Computed values

Within DFT-r2SCAN, F5MgSb (P21/c, monoclinic) is found to have a net magnetic moment of 0.00 μB/formula unit.
Within r2SCAN+U, CuTaO3 (copper tantalum oxide) (R-3, rhombohedral) is found to have a net magnetic moment of 0.00 μB/formula unit.
Within r2SCANh, AsMgPSi (I212121, orthorhombic) is found to have a net magnetic moment of 0.00 μB/formula unit.
intermetallic Sr2CaNi4 (R-3m, rhombohedral) was studied in r2SCAN+rVV10, where its net magnetic moment equals 0.00 μB/formula unit.
Within DFT-HSE06, HfNb2CrC4 (C2/m) (remark: another spin order may be lower) is found to have a net magnetic moment of 2.43 μB/formula unit.
Within DFT-r2SCAN, intermetallic MgNi4Zn3 (I4/mmm, tetragonal) is found to have a net magnetic moment of 0.00 μB/formula unit.
Hf2N3 (hafnium nitride) (Ia-3, cubic) was studied in DFT-r2SCAN, where its net magnetic moment equals 0.00 μB/formula unit.
monoclinic Cu2S3Si was studied in DFT-r2SCAN, where its net magnetic moment equals 0.00 μB/formula unit.